First-principles data

## trigonal MoBaAsO6 in P-31c, No. 163
DFT-PBEsol results
remark: doubtful
relative energy vs. P312 ordering: -0.271 meV/atom